Simulation summary

| crystal | space group | functional | remark | result |
|---|---|---|---|---|
| VY2Te5 | P-1, no. 2 | r2SCAN+rVV10 | - | unit cell volume (Z = 8) 2026 Å³ |
| Na2GeOSe2 | Cmc21, no. 36 | DFT (r2SCAN) | - | unit cell volume (24 atoms) 552.7 Å³ |
| YTiNi4Ga2 | P-6m2 | hybrid DFT (HSE06) | - | unit cell volume 116.6 Å³; number of atoms in the cell 8; volume per atom 14.57 Å³ |
| AlAu3Cu4 | Immm, no. 71 | DFT (r2SCAN) | - | volume of the conventional unit cell (16 atoms) 225.4 Å³; volume per atom 14.09 Å³ |
| Ga4Ni9Mn3 | Pm-3m, no. 221 | DFT (r2SCAN) | - | unit cell volume 188.5 Å³; number of atoms in the cell 16; volume per atom 11.78 Å³ |
| ZrNi6Si4 | P-6m2 | DFT (r2SCAN) | - | cell volume V 132.3 Å³; number of formula units Z 1 |
| AuHf | P4/nmm, no. 129 | OFR2 | - | unit cell volume (4 atoms) 75.60 Å³ |
| MoSc2O6 | P321, no. 150 | r2SCAN+rVV10 | - | conventional cell volume (Z = 3) 311.0 Å³ |
| MnAs2O6 | P-31m, no. 162 | revPBE | - | unit-cell volume 100.9 Å³; number of atoms in the cell 9; volume per atom 11.21 Å³ |
| Zn3Mn | Pm-3m, no. 221 | DFT (LDA) | not the ground state; doubtful | unit cell volume (Z = 1) 48.76 Å³ |
| Ir2ScAs2 | Fmmm, no. 69 | SevenNet-0 (machine-learned potential) | - | unit cell volume (20 atoms) 348.7 Å³ |
| Ti3Y2Rb2O10 | P21/c, no. 14 | DFT (r2SCAN) | - | unit cell volume 449.1 Å³; number of formula units Z 2; volume per atom 13.21 Å³ |
| ZrHfS4 | P-4m2, no. 115 | RPBE | - | conventional cell volume 127.1 Å³; number of formula units Z 1 |
| Cu2K2GeS4 | P2/c, no. 13 | hybrid DFT (HSE06) | - | volume of the unit cell (Z = 2) 396.9 Å³ |
| MoWTa2P4 | Pm, no. 6 | DFT (PBE) | - | unit-cell volume (8 atoms) 123.7 Å³ |
| Ti2Zr2As4Te3Se | C2, no. 5 | PET-OMAD-S (machine-learned potential) | - | unit cell volume 492.8 Å³; number of formula units Z 2 |
| GaScMgO4 | R3m, no. 160 | DFT (PBE) | - | cell volume V (hexagonal axes, 21 atoms) 243.7 Å³; volume per atom 11.60 Å³ |
| Hg2Pb2STe3 | P3m1, no. 156 | hybrid DFT (HSE06) | - | unit cell volume 300.6 Å³; number of atoms in the cell 8 |
| VTi2Hf2Se10 | C2/m, no. 12 | r2SCAN+D3(BJ) | - | unit cell volume 687.1 Å³; number of formula units Z 2 |
| LaY4N5 | R-3m | r2SCAN+rVV10 | - | cell volume V (hexagonal axes, 30 atoms) 458.8 Å³ |
| ZrTi5CrN7 | I4mm, no. 107 | DFT (PBEsol) | - | cell volume (28 atoms) 269.6 Å³ |
| GaInAsSb | Cc, no. 9 | hybrid DFT (HSE06) | - | unit cell volume 456.7 Å³; number of atoms in the cell 16 |
| AlGa2ScN4 | R-3m, no. 166 | DFT (r2SCAN) | - | unit cell volume (hexagonal axes) 231.4 Å³; number of atoms in the cell 24 |
| Mg2Cd2S3Te | P3m1, no. 156 | MACE-MPA-0 (machine-learned potential) | - | unit-cell volume 216.2 Å³; number of formula units Z 1; volume per atom 27.03 Å³ |